- AlB2-type zirconium diboride, -2% uniaxial deformation along [1-100]: HSE06 theoretical energy band gap 0.00 eV
- MgZrSb2 (P-3m1): r2SCAN+rVV10 λ_dip (reflectance) 530 nm, R at the reflectance dip 37 %
- Pt8Ga2Sb (C2/m): r2SCAN unscreened Drude plasma energy 4.42 eV, lowest principal unscreened plasma frequency 4.09 eV, plasmonic quality factor −ε1/ε2 at 633 nm 0.21, solar absorptivity of the opaque material 38 %, daylight transmittance of a 10 nm film 24 %, hyperbolic window width 0.00 eV
- MgZnSe2 (Cm, #8), Se antisite on the Zn site (SeZn), Wyck. 2a, frac. coords. 0.75 0 0.25: r2SCAN+rVV10 with HSE06 band edges (remark: further charges may be stable) photoluminescence linewidth at room temperature for recombination of a valence-band hole with the defect in charge state -2 0.36 eV
- BeGeP2 (Fdd2, #43): LDA volume per atom 17.0 A^3/atom
- FeTaTe4 (C2/m, #12): r2SCAN+rVV10 mean Bader charge on iron atoms 0.29 e, mean Bader charge on tantalum atoms 1.34 e, mean Bader charge on tellurium atoms -0.41 e
- BaTi(PO4)2 (C2/m, #12): an optimally tuned hybrid (PBE-based, with a spin-orbit correction) theoretical direct–fundamental bandgap difference (optimally tuned hybrid functional) 0.04 eV
- Tl2InNpBr8 (P2/m, #10): r2SCAN+U volume per atom 37.4 A^3/atom